## CaFeCoSiP [Imm2]
PBEsol+DMFT results
electronic specific heat coefficient C_el/T: 5.710 mJ/(mol K²)

## LaFeRuSi2 [I-4m2]
r²SCAN results
energy above the convex hull: 52 meV atom⁻¹
energy of cohesion: 5.53 eV/atom
density of states at the Fermi level: 0.50 per eV per atom
band-structure Sommerfeld coefficient γ_band: 5.90 mJ/(mol K²)
ρ: 6.72 g/cm³

## UFe2Al10 [Cmcm]
r²SCAN results
energy above the convex hull: 0.0 meV atom⁻¹
energy of cohesion: 4.15 eV/atom
density of states at the Fermi level: 0.45 per eV per atom
band-structure Sommerfeld coefficient γ_band: 13.8 mJ/(mol K²)
ρ: 5.16 g/cm³

## Rb2TlCeSe4 [P2/m]
r2SCAN+rVV10 results
energy above the convex hull: 74 meV atom⁻¹
energy of cohesion: 3.74 eV/atom
density of states at the Fermi level: 0.81 per eV per atom
band-structure Sommerfeld coefficient γ_band: 15.28 mJ/(mol K²)
ρ: 5.46 g/cm³
DFT+SOC formation energy: -1.334 eV/atom

## melt-quenched amorphous silicon-boron (43 at.% Si and 57 at.% B, 2.421 g/cc)
r2SCAN+rVV10 results
remark: a learned potential made the glass
vibrational entropy at 300 K: 1.60 k_B per atom
zero-point vibrational energy (ZPVE): 90.2 meV atom⁻¹

## NaCuZrTe2S [C2/m]
r²SCAN results
energy above the convex hull: 30 meV atom⁻¹
energy of cohesion: 4.07 eV/atom
density of states at the Fermi level: 0.11 per eV per atom
band-structure Sommerfeld coefficient γ_band: 1.62 mJ/(mol K²)
ρ: 5.26 g/cm³
DFT+SOC formation energy: -1.035 eV/atom

## NaPd2Ge2 [I4/mmm]
r²SCAN results
energy above the convex hull: 4 meV atom⁻¹
energy of cohesion: 3.83 eV/atom
density of states at the Fermi level: 0.37 per eV per atom
band-structure Sommerfeld coefficient γ_band: 4.35 mJ/(mol K²)
ρ: 6.85 g/cm³

## Sc2NbAlB8 [P6/mmm]
r²SCAN results
energy above the convex hull: 44 meV atom⁻¹
energy of cohesion: 6.34 eV/atom
density of states at the Fermi level: 0.18 per eV per atom
band-structure Sommerfeld coefficient γ_band: 5.0 mJ/(mol K²)
ρ: 4.38 g/cm³

## RhIr3ZnB3 [Pmmm]
r²SCAN results
energy above the convex hull: 11 meV atom⁻¹
energy of cohesion: 6.19 eV/atom
density of states at the Fermi level: 0.29 per eV per atom
band-structure Sommerfeld coefficient γ_band: 5.44 mJ/(mol K²)
ρ: 14.16 g/cm³
DFT+SOC formation energy: -0.315 eV/atom

## NbNi2Zn [Fm-3m]
r²SCAN results
energy above the convex hull: 33 meV atom⁻¹
energy of cohesion: 4.53 eV/atom
density of states at the Fermi level: 0.96 per eV per atom
band-structure Sommerfeld coefficient γ_band: 9.08 mJ/(mol K²)
ρ: 8.86 g/cm³

## MgCN2 (magnesium carbodiimide) [R-3m]
r2SCAN+rVV10, harmonic, at constant volume results
lattice specific heat at 298 K in the harmonic approximation (r2SCAN): 63.6 J/(mol K)

## FeCSi [C2/m], same cell size and shape as FeBSi
PBEsol+DMFT results
electronic specific heat coefficient C_el/T: 8.643 mJ/(mol K²)

## GdMg2 [Fd-3m]
r²SCAN results
energy above the convex hull: 0.0 meV atom⁻¹
energy of cohesion: 2.59 eV/atom
density of states at the Fermi level: 0.74 per eV per atom
band-structure Sommerfeld coefficient γ_band: 5.22 mJ/(mol K²)
ρ: 4.30 g/cm³

## VFe5Rh6 [P2/m]
r²SCAN results
energy above the convex hull: 46 meV atom⁻¹
energy of cohesion: 5.29 eV/atom
density of states at the Fermi level: 0.63 per eV per atom
band-structure Sommerfeld coefficient γ_band: 17.8 mJ/(mol K²)
ρ: 9.75 g/cm³

## RuNi5 [Amm2], +3.6% biaxial strain in the (010) plane, other dimensions held
PBEsol+DMFT results
electronic specific heat coefficient C_el/T: 74.64 mJ/(mol K²)

## Pt3Au7 [C2/m]
r²SCAN results
energy above the convex hull: 36 meV atom⁻¹
energy of cohesion: 4.06 eV/atom
density of states at the Fermi level: 0.40 per eV per atom
band-structure Sommerfeld coefficient γ_band: 9.5 mJ/(mol K²)
ρ: 19.43 g/cm³
DFT+SOC formation energy: 0.033 eV/atom

## ZnRuO4 [P2/c]
r²SCAN results
lattice vibrational entropy at 50 K: 6.0 J/(mol K)
lattice vibrational entropy at 100 K: 25.8 J/(mol K)
lattice vibrational entropy at 200 K: 72.0 J/(mol K)
lattice vibrational entropy at 298 K: 113.4 J/(mol K)
lattice vibrational entropy at 600 K: 202.8 J/(mol K)
lattice vibrational entropy at 1000 K: 275.4 J/(mol K)

## melt-quenched amorphous Al0.43Ge0.42Si0.1Ga0.05O1.76
r2SCAN+rVV10 results
remark: a learned potential made the glass
vibrational entropy at 300 K: 1.95 k_B per atom
zero-point vibrational energy (ZPVE): 86.1 meV atom⁻¹

## SrNiRhSn2 [P4/nmm]
r²SCAN results
energy above the convex hull: 0.0 meV atom⁻¹
energy of cohesion: 4.24 eV/atom
density of states at the Fermi level: 0.43 per eV per atom
band-structure Sommerfeld coefficient γ_band: 5.10 mJ/(mol K²)
ρ: 7.60 g/cm³
DFT+SOC formation energy: -0.560 eV/atom

## bunsenite (nickel monoxide) (NiO)
PBEsol, harmonic results
upper bound over lower bound of the lowest phononic bandgap from DFT-PBEsol (taken as 1 without a gap): 1
PBEsol zero-point energy: 52.2 meV atom⁻¹
phonon entropy at 298 K calculated with the PBEsol functional: 42.4 J/(mol K)
C_V per unit volume at 298 K from PBEsol harmonic phonons: 4.03 MJ/(m³·K)
observed: standard entropy 9.08 cal/(mol K) (298.15 K, low-temperature calorimetry)

## Sr2ScNi9 [R-3m]
r²SCAN results
energy above the convex hull: 107 meV atom⁻¹
energy of cohesion: 4.17 eV/atom
density of states at the Fermi level: 0.61 per eV per atom
band-structure Sommerfeld coefficient γ_band: 17.4 mJ/(mol K²)
ρ: 7.14 g/cm³

## AlMoO3 [P21/m]
r2SCAN+U results
lattice vibrational entropy at 50 K: 3.0 J/(mol K)
lattice vibrational entropy at 100 K: 14.0 J/(mol K)
lattice vibrational entropy at 200 K: 44.5 J/(mol K)
lattice vibrational entropy at 298 K: 75.0 J/(mol K)
lattice vibrational entropy at 600 K: 146.0 J/(mol K)
lattice vibrational entropy at 1000 K: 206.0 J/(mol K)

## Au7In3 with platinum occupying 17 out of 42 gold sites
r²SCAN results
remark: it fails the test of stability
ΔV/V on formation from the elements: -6.90 %
formation enthalpy: -0.286 eV/atom
reaction energy for formation from competing phases: 0.060 eV/atom

## SrSc2Pd3 [P4/mmm]
r²SCAN results
energy above the convex hull: 22 meV atom⁻¹
energy of cohesion: 4.48 eV/atom
density of states at the Fermi level: 0.60 per eV per atom
band-structure Sommerfeld coefficient γ_band: 8.52 mJ/(mol K²)
ρ: 6.81 g/cm³